First-principles data

We ran SOGGA11 on AgCuBa2Ge6 (No. 38) and found that its density of states within about 0.4 eV of the Fermi level is 0.284 states/eV per atom.
When Al3Pd2Co (No. 123) is calculated with HSE06 (remark: doubtful: it relaxed to a cell whose proportions differ from the given one's by over 8%), the density of states within about 0.4 eV of the Fermi level is 0.224 states/eV per atom, the spin polarisation near the Fermi level is -9.66 % and the largest spin moment on one atom is 1.550 μB.
When Cu replacing Ag in AgAu5 (No. 65) (site fraction 1/6) is calculated with HSE06 (remark: doubtful), the density of states within about 0.4 eV of the Fermi level is 0.221 states/eV per atom.
When Hf replacing Ta in MoW2Ta (No. 123) (site fraction 1/8) is calculated with HSE12s, the density of states within about 0.4 eV of the Fermi level is 0.364 states/eV per atom.
When In6PSb5 (No. 47) is calculated with v2-sregTM, the density of states within about 0.4 eV of the Fermi level is 0.538 states/eV per atom.
When CoCr2 (No. 227) is calculated with r²SCAN, the density of states within about 0.4 eV of the Fermi level is 1.010 states/eV per atom.
When La replacing Ba in double perovskite OsNiBa2O6 (site fraction 1/8) is calculated with MS1, the density of states within about 0.4 eV of the Fermi level is 0.334 states/eV per atom, the spin polarisation near the Fermi level is 96.01 %, the net spin moment of the cell is 17 μB and the largest spin moment on one atom is 1.739 μB.
We ran r2SCAN+SOC on As replacing Te in InAgSeTe (No. 160) (site fraction 1/7) and found that its density of states within about 0.4 eV of the Fermi level is 0.245 states/eV per atom.
We ran r2SCAN+SOC on Ba2Bi (I4/mmm) and found that its density of states within about 0.4 eV of the Fermi level is 0.522 states/eV per atom.
When B2 CuBe is calculated with LDA, the density of states within about 0.4 eV of the Fermi level is 0.253 states/eV per atom.
When RuAl (No. 123) is calculated with r2SCAN+SOC, the density of states within about 0.4 eV of the Fermi level is 0.725 states/eV per atom.
When a neutral Ni-on-Fe antisite in FeRhNi2 (I4/mmm) (36-atom cell) is calculated with PBEsol, the density of states within about 0.4 eV of the Fermi level is 1.139 states/eV per atom, the spin polarisation near the Fermi level is -24.76 %, the net spin moment of the cell is 41.75 μB and the largest spin moment on one atom is 2.888 μB.
We ran r2SCAN+rVV10 on CoTaSc (No. 125) (same cell size and shape as TaNbCo) and found that its density of states within about 0.4 eV of the Fermi level is 1.051 states/eV per atom.
When Co6TaSi5 (No. 65) (P = 6 GPa) is calculated with HISS, the density of states within about 0.4 eV of the Fermi level is 0.223 states/eV per atom.
When a neutral As monovacancy (site 1 of 2) in YLa5As6 (No. 12) (36 atoms per supercell) is calculated with r²SCAN, the density of states within about 0.4 eV of the Fermi level is 0.246 states/eV per atom.
When CuPdCa2P2 (No. 187) is calculated with r2SCAN+D3(BJ) (remark: doubtful), the density of states within about 0.4 eV of the Fermi level is 0.241 states/eV per atom.
We ran AM05 on Pt substituting for Rh in ScRh2Si2 (I4/mmm) (1 in 10) and found that its density of states within about 0.4 eV of the Fermi level is 0.451 states/eV per atom.
We ran PBEsol on Al substituting for Sn in Ag2SnSiTe4 (Fmm2) (1 in 4) and found that its density of states within about 0.4 eV of the Fermi level is 0.215 states/eV per atom.
We ran SCAN on Pb substituting for Ag in L12 Pt3Ag (Pm-3m) (25% Pb) and found that its density of states within about 0.4 eV of the Fermi level is 0.794 states/eV per atom.
When neutral H at an interstitial site in CuSr2Si (No. 160) (28 atoms per supercell) is calculated with PBEsol, the density of states within about 0.4 eV of the Fermi level is 0.634 states/eV per atom.
We ran r²SCAN on Ag replacing Ta in C15 Cr2Ta (site fraction 1/8) and found that its density of states within about 0.4 eV of the Fermi level is 0.788 states/eV per atom.
We ran AM05 on Au substituting for Ag (next to 1 Ag and 11 Pt) in Pt13Ag3 (Amm2) (1 in 6) and found that its density of states within about 0.4 eV of the Fermi level is 1.272 states/eV per atom.
We ran optB88-vdW on Ge replacing Sn in SnIr2LaSb (No. 67) (site fraction 1/6) and found that its density of states within about 0.4 eV of the Fermi level is 0.620 states/eV per atom.
When TiB12 (Fm-3m) is calculated with LDA, the density of states within about 0.4 eV of the Fermi level is 0.144 states/eV per atom.
When Al3Cu3Pd4Ni2 (No. 156) (same cell size and shape as Ni2Pd4Cu3Sn3) is calculated with revTPSS, the density of states within about 0.4 eV of the Fermi level is 0.605 states/eV per atom.
We ran PBEsol on a neutral Hf vacancy in LaHf2Zn9 (R-3m) (36-atom cell) and found that its density of states within about 0.4 eV of the Fermi level is 0.564 states/eV per atom.
We ran r²SCAN on PtPdV (No. 47) (1:1 superlattice) and found that its density of states within about 0.4 eV of the Fermi level is 0.731 states/eV per atom, its shear modulus (Hill average) is 100.6 GPa, its Young's modulus (Hill average) is 265.1 GPa, its Poisson's ratio (Hill average) is 0.317, its longitudinal speed of sound in a polycrystal is 5.240 km/s and its transverse speed of sound in a polycrystal is 2.710 km/s.
When a neutral In vacancy in Hf3Ti2In3 (P63/mcm) (32-atom cell) is calculated with PBEsol, the density of states within about 0.4 eV of the Fermi level is 1.110 states/eV per atom.
When Mo2Ru7Co3 (Pm) (+2.25% shear strain between [100] and [010]) is calculated with PBEsol, the density of states within about 0.4 eV of the Fermi level is 0.918 states/eV per atom, the spin polarisation near the Fermi level is -0.49 %, the largest spin moment on one atom is 0.516 μB, the energy relative to the unstrained cell is 3.348 meV/atom and the shear stress is 3.712 GPa.
We ran PBEsol on FeSe2I (No. 12) and found that its density of states within about 0.4 eV of the Fermi level is 0.911 states/eV per atom and its largest spin moment on one atom is 0.722 μB.
We ran r²SCAN on Se substituting for O (4-fold site) in Ca5Ir3O12 (P-62m) (1 in 24) and found that its density of states within about 0.4 eV of the Fermi level is 0.534 states/eV per atom.
We ran HSE06+D3(BJ) on Mo3TaSe6Te2 (No. 8) and found that its density of states within about 0.4 eV of the Fermi level is 0.299 states/eV per atom.